First-principles data

According to Meep, on r²SCAN, LiBa2Ge [R3m, #160] has a wire-grid polarizer extinction ratio at 365 nm of 12.4 dB and a WGP transmittance at 365 nm of 59 %.
At the Meep, on r²SCAN level, Hf3PN [Cmcm, #63] shows a wire-grid polarizer extinction ratio at 365 nm of 23.8 dB and a WGP transmittance at 365 nm of 65 %.
At the Meep, on r²SCAN level, Hf2Te [P63/mmc] shows a wire-grid polarizer extinction ratio at 365 nm of 37.7 dB and a WGP transmittance at 365 nm of 64 %.
According to Meep, on r²SCAN, Sc4Co4Ge7 [I4/mmm, #139] has a wire-grid polarizer extinction ratio at 365 nm of 30.2 dB and a WGP transmittance at 365 nm of 65 %.
According to Meep, on r²SCAN+D4, 1T-ZrTe2 [P-3m1] has a wire-grid polarizer extinction ratio at 365 nm of 16.9 dB and a WGP transmittance at 365 nm of 73 %.
According to Meep, on r²SCAN, W29Si40Bi8As2 [P4/mmm, #123] (gap: HSE06, wavelength: 365, period: 100, width: 30, height: 150) has a wire-grid polarizer extinction ratio at 365 nm of 34.8 dB and a WGP transmittance at 365 nm of 64 %.
According to Meep, on r²SCAN, HfTe [P4/nmm, #129] has a wire-grid polarizer extinction ratio at 365 nm of 25.8 dB and a WGP transmittance at 365 nm of 66 %.